r2SCAN run on Ir3In7 (Im-3m) finished: states at the Fermi level = 0.40 per eV per atom